Computed values

YMg5Ni2 (Immm) by r2SCAN -> bulk modulus B 60 GPa